Mg4ZnSn3 (P4/mmm) by r²SCAN → absorption cross section per particle volume (C_abs/V) for a small sphere immersed in water, 400 to 700 nm 9.1 μm²/μm³, absorption cross section per particle volume (C_abs/V) for a small sphere immersed in water, 700 to 1350 nm 1.4 μm²/μm³